Computed values

Task: estimate the r²SCAN result for Sc$_8$ZrN$_6$ (R$\bar{3}$, no. 148).
Answer: bare intraband plasma frequency ħω_p 3.22 eV, minimum Drude plasma frequency over polarization directions 1.51 eV, lowest plasmon frequency 13.03 eV, plasmonic quality factor −ε$_1$/ε$_2$ at 633 nm 0.26, solar absorptance α$_s$ (opaque) 49 % and luminous transmittance T$_{lum}$ for a 10 nm thin film 44 %

Task: estimate the r²SCAN result for Y$_2$SeS (R$\bar{3}$m, no. 166).
Answer: bare intraband plasma frequency ħω_p 3.97 eV, minimum Drude plasma frequency over polarization directions 2.60 eV, lowest plasmon frequency 2.90 eV, width of the transparent window on the high-energy side of the plasmon 0.00 eV, plasmonic quality factor −ε$_1$/ε$_2$ at 633 nm 1.2 and solar absorptance α$_s$ (opaque) 37 %

Q: What does r²SCAN give for Ca$_2$Ni$_3$CuSb$_4$ (P$\bar{4}$m2, no. 115)?
A: The bare intraband plasma frequency ħω_p is 4.14 eV, the minimum Drude plasma frequency over polarization directions is 3.59 eV, the lowest plasmon frequency is 14.63 eV, the plasmonic quality factor −ε$_1$/ε$_2$ at 633 nm is 0.07, the solar absorptance α$_s$ (opaque) is 45 % and the luminous transmittance T$_{lum}$ for a 10 nm thin film is 49 %.

Task: estimate the r²SCAN+rVV10 result for BaMgBiSb (I4/mmm, no. 139).
Answer: bare intraband plasma frequency ħω_p 3.50 eV, minimum Drude plasma frequency over polarization directions 0.21 eV, lowest plasmon frequency 1.76 eV, width of the transparent window on the high-energy side of the plasmon 0.00 eV, solar absorptance α$_s$ (opaque) 54 % and luminous transmittance T$_{lum}$ for a 10 nm thin film 62 %

Task: estimate the r²SCAN result for Na$_3$Sr(BO$_3$)$_2$ (P$\bar{3}$m1, no. 164).
Answer: bare intraband plasma frequency ħω_p 1.23 eV, minimum Drude plasma frequency over polarization directions 0.24 eV, lowest plasmon frequency 0.75 eV, threshold photon energy ħω_ib for interband absorption 1.05 eV, width of the transparent window on the high-energy side of the plasmon 0.30 eV and solar absorptance α$_s$ (opaque) 90 %

Q: What does r²SCAN give for Y$_3$Co$_2$Si$_7$ (Amm2, no. 38)?
A: The bare intraband plasma frequency ħω_p is 3.65 eV, the minimum Drude plasma frequency over polarization directions is 2.09 eV, the lowest plasmon frequency is 17.11 eV, the solar absorptance α$_s$ (opaque) is 44 %, the luminous transmittance T$_{lum}$ for a 10 nm thin film is 18 % and the spectral width of the hyperbolic regime is 0.00 eV.

Task: estimate the r²SCAN result for Hf6Ru5Rh (Immm).
Answer: bare intraband plasma frequency ħω_p 3.95 eV, minimum Drude plasma frequency over polarization directions 3.78 eV, lowest plasmon frequency 12.73 eV, solar absorptance α$_s$ (opaque) 47 %, luminous transmittance T$_{lum}$ for a 10 nm thin film 27 % and spectral width of the hyperbolic regime 0.00 eV

Task: estimate the r²SCAN result for Ca2LaSn (P4/mmm).
Answer: bare intraband plasma frequency ħω_p 2.82 eV, minimum Drude plasma frequency over polarization directions 2.41 eV, lowest plasmon frequency 11.11 eV, solar absorptance α$_s$ (opaque) 52 %, luminous transmittance T$_{lum}$ for a 10 nm thin film 29 % and spectral width of the hyperbolic regime 0.00 eV

Task: estimate the r²SCAN result for CuAgAu$_4$ (C2/m, no. 12).
Answer: bare intraband plasma frequency ħω_p 7.97 eV, minimum Drude plasma frequency over polarization directions 7.59 eV, plasmonic quality factor −ε$_1$/ε$_2$ at 633 nm 2.5, solar absorptance α$_s$ (opaque) 21 %, luminous transmittance T$_{lum}$ for a 10 nm thin film 51 % and spectral width of the hyperbolic regime 0.00 eV

Q: What does r²SCAN give for Ba$_2$Pt$_4$Ge$_3$As (P$\bar{4}$m2, no. 115)?
A: The bare intraband plasma frequency ħω_p is 4.19 eV, the minimum Drude plasma frequency over polarization directions is 2.00 eV, the lowest plasmon frequency is 12.66 eV, the plasmonic quality factor −ε$_1$/ε$_2$ at 633 nm is 0.44, the solar absorptance α$_s$ (opaque) is 41 % and the luminous transmittance T$_{lum}$ for a 10 nm thin film is 36 %.

Task: estimate the r²SCAN result for CaIr$_4$Ge$_2$ (P4$_2$/mnm, no. 136).
Answer: bare intraband plasma frequency ħω_p 3.26 eV, minimum Drude plasma frequency over polarization directions 3.06 eV, lowest plasmon frequency 16.24 eV, solar absorptance α$_s$ (opaque) 47 %, luminous transmittance T$_{lum}$ for a 10 nm thin film 19 % and spectral width of the hyperbolic regime 0.00 eV

Task: estimate the r²SCAN result for Nb$_3$WMo$_2$ (Imma, no. 74).
Answer: bare intraband plasma frequency ħω_p 7.79 eV, minimum Drude plasma frequency over polarization directions 7.34 eV, lowest plasmon frequency 11.67 eV, plasmonic quality factor −ε$_1$/ε$_2$ at 633 nm 0.20, solar absorptance α$_s$ (opaque) 32 % and luminous transmittance T$_{lum}$ for a 10 nm thin film 21 %

Task: estimate the r²SCAN result for Y$_2$ScHfAs$_4$ (P2/m, no. 10).
Answer: bare intraband plasma frequency ħω_p 4.02 eV, minimum Drude plasma frequency over polarization directions 3.97 eV, lowest plasmon frequency 17.34 eV, solar absorptance α$_s$ (opaque) 60 %, luminous transmittance T$_{lum}$ for a 10 nm thin film 36 % and spectral width of the hyperbolic regime 0.00 eV

Q: What does r²SCAN give for AgCo$_4$Se$_8$ (F$\bar{4}$3m, no. 216)?
A: The bare intraband plasma frequency ħω_p is 2.57 eV, the lowest plasmon frequency is 20.04 eV, the solar absorptance α$_s$ (opaque) is 54 %, the luminous transmittance T$_{lum}$ for a 10 nm thin film is 33 % and the mean imaginary dielectric constant ε₂ due to interband transitions at wavelengths of 800 to 2500 nm is 22.

Task: estimate the r²SCAN result for Zr$_4$PtGa$_3$ (Pmm2, no. 25).
Answer: bare intraband plasma frequency ħω_p 3.04 eV, minimum Drude plasma frequency over polarization directions 1.85 eV, lowest plasmon frequency 15.66 eV, plasmonic quality factor −ε$_1$/ε$_2$ at 633 nm 0.07, solar absorptance α$_s$ (opaque) 44 % and luminous transmittance T$_{lum}$ for a 10 nm thin film 30 %

Q: What does r²SCAN give for La$_2$NiGe$_2$ (C2/m, no. 12)?
A: The bare intraband plasma frequency ħω_p is 1.52 eV, the minimum Drude plasma frequency over polarization directions is 1.07 eV, the lowest plasmon frequency is 13.66 eV, the solar absorptance α$_s$ (opaque) is 52 %, the luminous transmittance T$_{lum}$ for a 10 nm thin film is 30 % and the spectral width of the hyperbolic regime is 0.00 eV.

Task: estimate the r²SCAN result for Cu$_3$Au (Pmmn, no. 59).
Answer: bare intraband plasma frequency ħω_p 7.92 eV, minimum Drude plasma frequency over polarization directions 7.26 eV, plasmonic quality factor −ε$_1$/ε$_2$ at 633 nm 0.85, solar absorptance α$_s$ (opaque) 23 %, luminous transmittance T$_{lum}$ for a 10 nm thin film 32 % and spectral width of the hyperbolic regime 0.00 eV

Task: estimate the r²SCAN+rVV10 result for orthorhombic Y2AuTe (Cmcm).
Answer: bare intraband plasma frequency ħω_p 2.79 eV, minimum Drude plasma frequency over polarization directions 1.34 eV, lowest plasmon frequency 14.18 eV, plasmonic quality factor −ε$_1$/ε$_2$ at 633 nm 0.04, solar absorptance α$_s$ (opaque) 53 % and luminous transmittance T$_{lum}$ for a 10 nm thin film 50 %

Task: estimate the r²SCAN result for LuNiB4 (Pbam).
Answer: bare intraband plasma frequency ħω_p 3.39 eV, minimum Drude plasma frequency over polarization directions 2.35 eV, lowest plasmon frequency 20.48 eV, solar absorptance α$_s$ (opaque) 51 %, luminous transmittance T$_{lum}$ for a 10 nm thin film 38 % and spectral width of the hyperbolic regime 0.00 eV

Q: What does r²SCAN give for tetragonal URh2Ge2 (I4/mmm)?
A: The bare intraband plasma frequency ħω_p is 2.87 eV, the lowest plasmon frequency is 15.93 eV, the plasmonic quality factor −ε$_1$/ε$_2$ at 633 nm is 0.00, the solar absorptance α$_s$ (opaque) is 45 %, the luminous transmittance T$_{lum}$ for a 10 nm thin film is 31 % and the mean imaginary dielectric constant ε₂ due to interband transitions at wavelengths of 800 to 2500 nm is 36.

Task: estimate the r²SCAN result for CaScPdPt (F$\bar{4}$3m, no. 216).
Answer: bare intraband plasma frequency ħω_p 5.85 eV, lowest plasmon frequency 10.97 eV, plasmonic quality factor −ε$_1$/ε$_2$ at 633 nm 0.65, solar absorptance α$_s$ (opaque) 35 %, luminous transmittance T$_{lum}$ for a 10 nm thin film 41 % and mean imaginary dielectric constant ε₂ due to interband transitions at wavelengths of 800 to 2500 nm 25

Task: estimate the r²SCAN result for Sc$_2$Ni$_2$Al (C2/c, no. 15).
Answer: bare intraband plasma frequency ħω_p 3.30 eV, minimum Drude plasma frequency over polarization directions 2.49 eV, lowest plasmon frequency 13.98 eV, plasmonic quality factor −ε$_1$/ε$_2$ at 633 nm 0.19, solar absorptance α$_s$ (opaque) 40 % and luminous transmittance T$_{lum}$ for a 10 nm thin film 28 %

Q: What does r²SCAN give for Ca3Pd2Au9 (Immm)?
A: The bare intraband plasma frequency ħω_p is 4.15 eV, the minimum Drude plasma frequency over polarization directions is 3.73 eV, the plasmonic quality factor −ε$_1$/ε$_2$ at 633 nm is 0.19, the solar absorptance α$_s$ (opaque) is 39 %, the luminous transmittance T$_{lum}$ for a 10 nm thin film is 32 % and the spectral width of the hyperbolic regime is 0.00 eV.

Q: What does r²SCAN give for Sc$_{11}$Ru$_4$ (Fm$\bar{3}$m, no. 225)?
A: The bare intraband plasma frequency ħω_p is 1.64 eV, the lowest plasmon frequency is 10.10 eV, the solar absorptance α$_s$ (opaque) is 48 %, the luminous transmittance T$_{lum}$ for a 10 nm thin film is 20 % and the mean imaginary dielectric constant ε₂ due to interband transitions at wavelengths of 800 to 2500 nm is 31.